Computed values

PBEsol+D3 run on MgZnO2 [R-3m] finished: volume of the conventional unit cell (hexagonal axes, 24 atoms) = 225.9 Å³
r²SCAN run on AlYScN3 [P-3m1] finished: volume of the conventional unit cell = 136.8 Å³, number of formula units Z = 2
rev-vdW-DF2 run on Sr2MgS3 [P-3m1] finished: volume of the conventional unit cell (6 atoms) = 142.4 Å³, volume per atom = 23.73 Å³
GGA-PBEsol run on Y4Rh3Pt [P4/mmm] finished: volume of the conventional unit cell = 157.0 Å³, number of atoms in the cell = 8
r2SCANh run on Y3LaH6 [R-3m] finished: volume of the conventional unit cell (hexagonal axes, Z = 3) = 432.6 Å³
r2SCAN+rVV10 run on Al5Ni4Co [C2/m] finished: volume of the conventional unit cell (20 atoms) = 231.6 Å³
r2SCAN+U run on VO2 [Cmcm] finished: volume of the conventional unit cell = 285.1 Å³, number of formula units Z = 8
r²SCAN run on TmAgSe2 [P-421m] finished: volume of the conventional unit cell = 193.8 Å³, number of atoms in the cell = 8